Calculated properties

With WC, we obtain for CaSb2 in P21/m (remark: doubtful) a conventional cell volume (6 atoms) of 166.5 Å³. Calculations on tetragonal Fe2Pt5Zn in I4/mmm with r²SCAN yield a conventional cell volume (16 atoms) of 230.1 Å³. With PBEsol, we obtain for monoclinic BaP3 in C2/m a conventional cell volume (16 atoms) of 380.7 Å³ and a volume per atom of 23.80 Å³. With LDA, we obtain for rhombohedral AuLaO2 in R-3m a conventional cell volume (hexagonal axes) of 223.2 Å³ and a number of formula units Z of 3. With r²SCAN, we obtain for Ca3Pd2Zn2As4 in P-3m1 a conventional cell volume (11 atoms) of 233.5 Å³. Calculations on monoclinic ZrI4 (zirconium tetraiodide) in P2/c with SevenNet-0+D3(BJ) (machine-learned potential) yield a conventional cell volume of 383.5 Å³ and a number of atoms in the cell of 10. Calculations on tetragonal Sb3O4Br in P4/mmm with PBEsol+D3 yield a conventional cell volume of 128.8 Å³, a number of atoms in the cell of 8 and a volume per atom of 16.10 Å³. With r2SCAN+rVV10, we obtain for rhombohedral Tl3AsSe3 (thallium arsenic selenide) in R3m a conventional cell volume (hexagonal axes) of 604.0 Å³, a number of formula units Z of 3 and a volume per atom of 28.76 Å³. With Stillinger-Weber (force field), we obtain for hexagonal Cd2SSe in P6_3mc a conventional cell volume (8 atoms) of 209.8 Å³. With PBEsol, we obtain for NbPdSi2 in Pmma a conventional cell volume of 117.8 Å³ and a number of formula units Z of 2. Calculations on Zr3Se in P42/n with r²SCAN yield a conventional cell volume (Z = 8) of 659.5 Å³ and a volume per atom of 20.61 Å³. Calculations on tetragonal Sr2LaIn in P4mm with r²SCAN yield a conventional cell volume of 167.6 Å³ and a number of atoms in the cell of 4.